Within r2SCAN+rVV10 with HSE06 band edges, Pm-3m TmTl(100) on Fm-3m Ba2MgWO6(100) (remark: this method failed a lab check: a barrier's change between two metals on one substrate; 4f levels left out) is found to have an n-type SBH of 0.172 eV and a p-type SBH of 4.12 eV.